Zn3SSeTe [No. 44] by r2SCAN -> volume of the unit cell 281.5 Å³, number of formula units Z 2
MgIrLi2 [No. 139] by HSE06 -> volume of the unit cell (Z = 2) 116.0 Å³, volume per atom 14.50 Å³
Mg2Cd3ZnSe6 [No. 115] by PET-MAD-S 1.6 (machine-learned potential) -> volume of the unit cell (12 atoms) 322.3 Å³
ordered Mg0.5Zn0.5O [No. 122] by r2SCAN -> volume of the unit cell (16 atoms) 189.1 Å³, volume per atom 11.82 Å³